Computed values

Calculations on ZrRuRhGa (F-43m) with revTPSS yield a volume per atom of 15 Å³ per atom.
Calculations on C28H46Mn (P-1) with HSE06 yield a theoretical band-gap energy of 3.3 eV.
With r2SCAN, we obtain for the (001) surface of WRu3 (Pmmn) (ending in 2 Ru over WRu) an isotropic part of the surface stress tensor (positive for tension) of 3.1 N/m.
Calculations on amorphous Sb22Ge20Se58 with r2SCAN+rVV10 (remark: a learned potential made the glass) yield a high-frequency dielectric constant of 10.2 and a static dielectric constant ε0 of 19.9.
With r2SCAN+rVV10, we obtain for P4/nmm TmOI(001) on I41/a BaMoO4(001) a work of separation per unit area of 0.32 J m-2, a shortest interatomic distance across the interface of 3.37 Å and a dipole potential step across the interface of -0.20 eV.
Calculations on Na2CuVF7 (Pnma) with HSE06 yield a theoretical minimum direct band gap of 2.99 eV.
Calculations on a (10-1)-oriented Fe3Al3Si2 surface (P-1) with r2SCAN (remark: on (10−1), N next to Al, H to Si) yield an Ea(NH3* dissociation, r2SCAN) of 0.85 eV and a NH3 dissociation TS energy (r2SCAN) of -0.37 eV.
Calculations on MgNi2F6 (P-31m) (at 300 kelvin) with r2SCAN+U yield a frequency below which phonons contribute 50% of κL of 93 1/cm and a frequency below which phonons contribute 90% of κL of 255 1/cm.